DFT results

## NaGaO2 (Pna21)
r²SCAN results
density: 3.95 g/cm³
energy above competing phases: -118 meV/atom
cohesive energy: 4.46 eV/atom
expt.: density 3.91 g/cm³ (β-NaFeO2 type)